[MACE-MPA-0 (machine-learned potential)] NiTaGe (P-6m2, no. 187): bulk modulus B = 232 GPa
[r2SCAN+rVV10] I-42m Cu2ZnGeS4(110) on Pnma Ca2Ge(011): ideal work of separation = 1.68 J/m2, minimum atom–atom distance between film and substrate = 2.38 Å, interface dipole = 2.61 eV
[BEEF-vdW] Mo3VSeTe7 (P3m1), Sb substituting for Te (site 6 of 7), 1 in 21: calculated electronic gap between occupied and empty levels = 0.000 eV
[r2SCAN+rVV10 with HSE06 band edges] cubic strontium fluoride (110) on cubic strontium zirconate (100), coincidence cell 4: valence band offset ΔEv (positive if lower in SrZrO3) = -3.99 eV, conduction band offset ΔEc (positive if lower in SrZrO3) = 0.234 eV